First-principles data

When B2 Co1 Hf2 (P4/mbm) is calculated with r²SCAN, the cell volume V (10 atoms) is 124.3 Å³ and the volume per atom is 12.43 Å³. We ran SevenNet-l3i5+D3(BJ) (machine-learned potential) on In1 N3 Sc2 (I4/mmm) and found that its cell volume V (Z = 2) is 140.8 Å³ and its volume per atom is 11.73 Å³. When Ge5 Sn1 Ta3 (C2) is calculated with GGA-PBEsol, the cell volume V (Z = 2) is 298.5 Å³. We ran GFN1-xTB (tight binding) on B5 N4 P1 (I-4m2) and found that its cell volume V (20 atoms) is 139.9 Å³ and its volume per atom is 6.995 Å³. When N1 Nb1 Zr1 (P4/nmm) is calculated with rSCAN, the cell volume V is 86.45 Å³ and the number of atoms in the cell is 6. We ran SevenNet-0 (machine-learned potential) on Co3 Cu1 Mo3 (R3m) and found that its cell volume V (hexagonal axes) is 282.3 Å³ and its number of formula units Z is 3. When Si5 Sn1 (P3m1) is calculated with GGA-PBEsol, the cell volume V is 133.1 Å³, the number of atoms in the cell is 6 and the volume per atom is 22.19 Å³. We ran OFR2 on Sb1 Sr1 Ti1 (I4/mmm) and found that its cell volume V (12 atoms) is 323.4 Å³. When As2 Fe1 Ti3 (P-4m2) is calculated with r²SCAN, the cell volume V is 90.60 Å³, the number of atoms in the cell is 6 and the volume per atom is 15.10 Å³. We ran GGA-PBE on YLuO3 (P3m1) and found that its cell volume V is 65.59 Å³ and its number of atoms in the cell is 5. We ran GGA-PBEsol on Al (Fm-3m) and found that its cell volume V is 64.88 Å³ and its number of atoms in the cell is 4. When Al2 As3 In2 P1 (R3m) is calculated with HSE, the cell volume V (hexagonal axes) is 598.6 Å³ and the number of atoms in the cell is 24. We ran SevenNet-0 (machine-learned potential) on C6 Ge1 Hf6 Sn1 (R3m) and found that its cell volume V (hexagonal axes) is 725.0 Å³, its number of atoms in the cell is 42 and its volume per atom is 17.26 Å³. When sursassite (Mn2Al3Si3O11(OH)3) is calculated with GGA-PBE, the cell volume V (50 atoms) is 469.0 Å³. We ran GGA-PBEsol on trigonal LiNbO3 and found that its cell volume V (hexagonal axes) is 315.2 Å³ and its number of atoms in the cell is 30. When Sr2LaIrO6 (P21/c) is calculated with r²SCAN, the cell volume V (Z = 2) is 294.6 Å³.